DFT results

## La$_3$As$_2$Se in P$\bar{3}$m1, No. 164
r2SCAN+rVV10 results
energy above hull: 8 meV/atom
cohesive energy: 5.61 eV/atom
states at Fermi level: 0.30 per eV per atom
unenhanced Sommerfeld coefficient: 4.20 mJ/(mol K²)
density: 6.16 g/cm³

## Ti$_2$NbAu in P4/mmm, No. 123
r²SCAN results
energy above hull: 80 meV/atom
cohesive energy: 5.06 eV/atom
states at Fermi level: 1.08 per eV per atom
unenhanced Sommerfeld coefficient: 10.20 mJ/(mol K²)
density: 9.57 g/cm³
formation energy with spin-orbit coupling: -0.282 eV/atom

## Hf$_3$Ni$_6$P$_5$ in Pmmn, No. 59
r²SCAN results
energy above hull: 38 meV/atom
cohesive energy: 5.51 eV/atom
states at Fermi level: 0.39 per eV per atom
unenhanced Sommerfeld coefficient: 12.9 mJ/(mol K²)
density: 9.55 g/cm³
formation energy with spin-orbit coupling: -0.942 eV/atom

## DyAuGe in P6$_3$mc, No. 186
r²SCAN results
remark: 4f levels left out
energy above hull: 0.0 meV/atom
states at Fermi level: 0.12 per eV per atom
unenhanced Sommerfeld coefficient: 0.81 mJ/(mol K²)
density: 11.55 g/cm³
formation energy with spin-orbit coupling: -0.929 eV/atom